We ran HSE06 on RbBa(NH2)3 (C2/c) and found that its calculated band-gap energy is 3.47 eV.
We ran DD-r2SCANH with spin-orbit coupling on VNbO5 (Pnma) and found that its calculated band-gap energy is 4.42 eV.